With r²SCAN, we obtain for YNi2Al3 [P6/mmm] an absorption of a small sphere in water (400 to 700 nm) of 20 μm²/μm³ and an absorption of a small sphere in water (700 to 1350 nm) of 6.8 μm²/μm³.